Q: What does r²SCAN+rVV10 give for Ag₂ZnGeTe₂Se₂ (C2, monoclinic)?
A: The volume of the unit cell (Z = 2) is 433.9 Å³.

Q: What does r2SCAN give for hexagonal antiperovskite BiBa₃N?
A: The volume of the unit cell (10 atoms) is 344.0 Å³ and the volume per atom is 34.40 Å³.

Q: What does r2SCAN give for Heusler Rh₂MnSn?
A: The volume of the unit cell (Z = 4) is 244.5 Å³.

Q: What does PET-OMAD-S (machine-learned potential) give for Sn₃Si₆C (Imm2, orthorhombic)?
A: The volume of the unit cell is 429.8 Å³ and the number of formula units Z is 2.

Task: estimate the r2SCAN result for RhPt₃Ge₄ (Pm, monoclinic).
Answer: volume of the unit cell 128.1 Å³ and number of atoms in the cell 8

Q: What does r²SCAN+rVV10 give for CaMoB4 (P6/mmm)?
A: The volume of the unit cell (Z = 1) is 59.86 Å³.

Task: estimate the PBEsol result for TiNiCu2 (P21/m).
Answer: volume of the unit cell (8 atoms) 97.52 Å³ and volume per atom 12.19 Å³

Q: What does optB88-vdW give for ScCo2 (Fd-3m)?
A: The volume of the unit cell (24 atoms) is 321.6 Å³.

Task: estimate the PBEsol result for InAlPSb (Pmc21).
Answer: volume of the unit cell 214.7 Å³ and number of formula units Z 2

Q: What does r2SCAN give for La3TiP5 (P63/mcm)?
A: The volume of the unit cell (Z = 2) is 387.5 Å³.

Q: What does r²SCAN+rVV10 give for Ca₃SbP (R3c, rhombohedral)?
A: The volume of the unit cell (hexagonal axes, Z = 6) is 930.9 Å³ and the volume per atom is 31.03 Å³.

Task: estimate the r2SCAN result for NaLi₅B₂N₄ (P2/c, monoclinic).
Answer: volume of the unit cell 234.2 Å³ and number of formula units Z 2

Task: estimate the CHGNet 0.3.0 (machine-learned potential) result for AlAg (Cmmm, orthorhombic).
Answer: volume of the unit cell 68.52 Å³ and number of atoms in the cell 4

Task: estimate the GFN1-xTB (tight binding) result for Ge₇Sn (P3m1, trigonal).
Answer: volume of the unit cell (8 atoms) 201.8 Å³

Q: What does OFR2 give for WCo₂ (Immm, orthorhombic)?
A: The volume of the unit cell (6 atoms) is 71.37 Å³.

Q: What does r2SCAN give for Na₂RhH₃ (Immm, orthorhombic)?
A: The volume of the unit cell is 138.7 Å³, the number of atoms in the cell is 12 and the volume per atom is 11.56 Å³.

Task: estimate the r²SCAN+U result for LaAc₃Fe₄O₁₂ (R3̄c, rhombohedral).
Answer: volume of the unit cell (hexagonal axes, 120 atoms) 1508 Å³

Q: What does WC give for MgCdS₂ (P3m1, trigonal)?
A: The volume of the unit cell is 94.88 Å³ and the number of formula units Z is 1.

Task: estimate the r2SCAN result for Yb₂OS₂ (P2₁/c, monoclinic).
Answer: volume of the unit cell (Z = 4) 362.6 Å³

Task: estimate the r2SCAN result for Ba₂Ti₅O₉ (P4/mmm, tetragonal).
Answer: volume of the unit cell (16 atoms) 196.5 Å³

Task: estimate the r²SCAN+rVV10 result for BiSb3Te6 (R3m).
Answer: volume of the unit cell (hexagonal axes) 1002 Å³ and number of atoms in the cell 30

Task: estimate the PBEsol result for Ru₄Rh₂CoCuAl₈ (Cmmm, orthorhombic).
Answer: volume of the unit cell (32 atoms) 414.4 Å³

Task: estimate the r²SCAN+rVV10 result for AlSbSiO₆ (P2₁2₁2₁, orthorhombic).
Answer: volume of the unit cell (36 atoms) 364.0 Å³ and volume per atom 10.11 Å³

Task: estimate the r2SCAN result for W₂AgNi (Pmmm, orthorhombic).
Answer: volume of the unit cell 58.80 Å³, number of formula units Z 1 and volume per atom 14.70 Å³